{"compound": "ordered HfS₁.₅Te₀.₅", "space_group": "P3m1", "method": "LDA", "unit-cell volume [Å³]": 136.9, "number of atoms in the cell": 6, "volume per atom [Å³]": 22.82}
{"compound": "RuRhCo₆", "space_group": "Pmm2", "method": "PET-OMat-S (machine-learned potential)", "unit cell volume [Å³]": 94.32, "number of formula units Z": 1}
{"compound": "HfZr₂GeO₈", "space_group": "Amm2", "method": "GGA-PBEsol", "volume of the conventional unit cell [Å³]": 259.2, "number of atoms in the cell": 24, "volume per atom [Å³]": 10.80}
{"compound": "MgCd", "space_group": "Amm2", "method": "GGA-PBEsol", "volume of the unit cell [Å³]": 246.9, "number of atoms in the cell": 12}
{"compound": "TiSiO₄", "space_group": "Cc", "method": "MACE-MPA-0 (machine-learned potential)", "volume of the conventional unit cell (Z = 4) [Å³]": 466.4, "volume per atom [Å³]": 19.43}
{"compound": "C₁₂H₁₁BrO₂", "space_group": "P2₁", "method": "r2SCAN+rVV10", "cell volume V [Å³]": 524.7, "number of formula units Z": 2}
{"compound": "MnFe₂Ni", "space_group": "P4/mmm", "method": "r2SCAN+rVV10", "remark": "doubtful", "conventional cell volume [Å³]": 48.13, "number of atoms in the cell": 4}
{"compound": "Sc₂InAl₃Sb₆", "space_group": "Pm", "method": "GGA-PBEsol", "cell volume [Å³]": 297.3, "number of atoms in the cell": 12}
{"compound": "Sr₂HfZrO₆", "space_group": "Pmna", "method": "GGA-PBE", "unit cell volume [Å³]": 282.6, "number of atoms in the cell": 20}
{"compound": "ZrGe₃O₈", "space_group": "Cmmm", "method": "LDA", "unit cell volume (24 atoms) [Å³]": 240.0}
{"compound": "Li₁₉Ga₈C₄₈", "space_group": "P3m1", "method": "r2SCAN+rVV10", "unit cell volume (Z = 1) [Å³]": 761.2}
{"compound": "Mn₂Sc₂S₅", "space_group": "P2₁", "method": "r2SCAN+rVV10", "cell volume (18 atoms) [Å³]": 342.2}